- Nb1 Pt2 S6 Se2 Ta1 (space group Cm, no. 8): SCAN+rVV10 conventional cell volume 466.4 Å³, number of formula units Z 2, volume per atom 19.43 Å³
- brownmillerite Sr2In2O5 (space group Ima2, no. 46): PBEsol+D3(BJ) conventional cell volume 552.6 Å³, number of formula units Z 4
- Bi1 K2 S4 Y1 (space group P2/m, no. 10): PET-OMat-S (machine-learned potential) conventional cell volume 216.2 Å³, number of formula units Z 1
- A15 Cr3Ir: r²SCAN conventional cell volume 104.9 Å³, number of atoms in the cell 8
- gallium antimonide: CHGNet 0.3.0+D3(BJ) (machine-learned potential) conventional cell volume 226.5 Å³, number of formula units Z 4
- Y3In4Al2 (space group C2/m): HSE06 conventional cell volume (18 atoms) 425.9 Å³
- alpha-PbO2-type germanium dioxide: MACE-MPA-0+D3(BJ) (machine-learned potential) conventional cell volume 112.8 Å³, number of formula units Z 4
- Mo2 Nb1 W2 (space group Cm, no. 8): PBE conventional cell volume 163.3 Å³, number of formula units Z 2, volume per atom 16.33 Å³